DFT results

When La4ThP5 (I4/m) is calculated with r2SCAN+rVV10, the average interband dielectric loss factor ε″ over the 800–2500 nm band is 0.92.
When Pu₂MgBr₆ (#12) is calculated with r2SCAN+rVV10, the Bader partial charge averaged over Mg sites is 1.72 e, the Bader partial charge averaged over Pu sites is 1.39 e and the Bader partial charge averaged over Br sites is -0.75 e.
When 1T-NbS₂ is calculated with r2SCAN+rVV10+SOC, the D(E) averaged from about 0.2 eV below to about 0.2 eV above EF is 0.610 states/eV per atom and the mean Fermi speed is 4.448 10⁵ m/s.
We ran r2SCAN meta-GGA on the (101) surface of ZrNiGa2 (I4mm) (ending in 3 Zr over 2 Ni and, on the other side, ending in Ni over Ga) and found that its average surface energy of the two slab faces is 1.80 J/m2 and its mean direction-averaged surface stress (tensile positive) is 2.8 N/m.
We ran SOGGA on GaCu₄Zr (#216) and found that its average volume per atom is 13.4 Å3/atom.
We ran r2SCAN+rVV10 on RbK2PuI6 (R3) and found that its energy above the ground-state hull is 55 meV per atom, its E_coh per atom is 3.07 eV per atom, its density is 4.01 g/cc and its formation enthalpy with spin-orbit coupling is -1.537 eV per atom.
When InZn₂F₈ (#2) is calculated with r2SCAN+rVV10, the on-site magnetic moment m_Zn is 0.17 μB.
When La₄As₃(100) surface (#220) (half a layer of As termination above 2 La) is calculated with r2SCAN+rVV10, the WF is 2.84 eV.
We ran SevenNet-l3i5 (machine-learned potential) on Zr₂Hf₂C (#164) (remark: without LO-TO splitting) and found that its highest Γ-point phonon frequency is 484 cm^-1.
We ran r2SCAN+rVV10 on the monoclinic As₂Te₃(201)/cubic GaSb(110) interface and found that its work of separation per unit area is 0.30 J/m2, its d_min (film–substrate) is 2.73 Å and its interface dipole potential is -0.08 eV.
When NiFe₂Ta (#123) is calculated with r2SCAN meta-GGA, the interband contribution to ε2 at 3 eV is 26 and the interband contribution to ε2 at 5 eV is 11.
We ran r2SCAN + SOC on free holes in NaH₂AsO₄·H₂O (#11) (remark: The holes are so heavy that they may hop rather than move in bands, which the calculation assumes) and found that its S at carrier concentration 1e+18 cm⁻³ and T = 600 K is 840 uV/K, its S at carrier concentration 1e+19 cm⁻³ and T = 600 K is 642 uV/K, its S at carrier concentration 1e+20 cm⁻³ and T = 600 K is 443 uV/K and its S at carrier concentration 1e+21 cm⁻³ and T = 600 K is 246 uV/K.
We ran r2SCAN meta-GGA on InAgCaF₆ (#102) and found that its Vzz(Ag) is 3.66 ×10²¹ V/m², its silver electric field gradient (EFG) asymmetry parameter is 0.96, its Vzz(Ca) is 1.69 ×10²¹ V/m², its calcium electric field gradient (EFG) asymmetry parameter is 0.07, its absolute value of eQV_zz/h at the calcium nucleus is 1.66 MHz and its highest ν_NQR(Ca) is 0.356 MHz.
When AgBa2Fe2N3 (Cc) is calculated with MACE-MPA-0 (machine-learned potential), the formation energy per atom is -0.33 eV per atom.
When P₂S₃ (#31) is calculated with r2SCAN+rVV10, the number of 3p electrons per phosphorus atom in filled states is 2.9, the number of 3p electrons per sulfur atom in filled states is 4.3 and the barycentre of the filled part of the S 3p band referenced to the valence band edge Ev is -2.87 eV.
When TiO₆N₂ (#2) is calculated with r2SCAN+U+rVV10, the formation energy per atom is -1.23 eV per atom.
When Al₂Co (#123) is calculated with r2SCAN meta-GGA, the absolute value of eQV_zz/h at the aluminum nucleus is 20.7 MHz and the highest ν_NQR(Al) is 5.97 MHz.
When InAgS₂ (#115) is calculated with DFT-LDA, the min. optical phonon freq. at Γ (imag. as negative) is 42.24 cm^-1.
When La2GaAl3 (Pmm2) is calculated with r2SCAN meta-GGA, the unscreened free-carrier plasma energy ħω_p is 3.62 eV, the lowest of the three principal unscreened plasma energies is 3.11 eV, the lowest volume plasmon energy Ep is 12.64 eV, the solar absorptance αs (opaque) is 50 %, the fraction of daylight transmitted by a 10-nm-thick film is 27 % and the hyperbolic bandwidth is 0.00 eV.
When MnSeO₄·5H₂O(100) surface (#2) (O termination above H and SeO₂H₂, from the bulk band edges) is calculated with r2SCAN+U+rVV10, the E_vac − E_CBM is 3.85 eV.
When YMg5Ag6 (P2/m) is calculated with r2SCAN meta-GGA, the number of 4d electrons per yttrium atom in filled states is 2.6, the Y 4d-band center vs. EF (occupied states) is -2.07 eV, the number of 4d electrons per silver atom in filled states is 9.9 and the Ag 4d-band center vs. EF (occupied states) is -5.32 eV.
We ran r2SCAN+D3(BJ) on Ga at the Ti position in CdI2-type TiTe₂ (1/9 substitution) and found that its D(E) averaged from about 0.4 eV below to about 0.4 eV above EF is 0.452 states/eV per atom.
We ran GGA-PBEsol on Fr2TeCl6 (Fm-3m) (+2.4% biaxial strain in the (110) plane, other dimensions held) and found that its theoretical energy band gap is 2.71 eV.
We ran r2SCAN meta-GGA on As substituting for N in Ba6PdN (R-3) (1 in 4) and found that its D(E) averaged from about 0.4 eV below to about 0.4 eV above EF is 0.954 states/eV per atom.